Computed values

Task: estimate the r2SCAN+rVV10 result for Cr2 Nb1 S1 Se5 (Cm) (uniaxial strain ε = +1% along [010]).
Answer: magnetic moment 0.58 μB/atom

Q: What does DFT-LDA give for PbReF6 (R-3)?
A: The magnetic moment is 0.38 μB/atom.

Q: What does r2SCAN meta-GGA give for Ba5 Ga4 Mg4 (I4/m)?
A: The magnetic moment is 0.10 μB/atom.

Q: What does r2SCAN+U give for Ca2 O6 Rb3 U1 (C2/m)?
A: The magnetic moment is 0.08 μB/atom.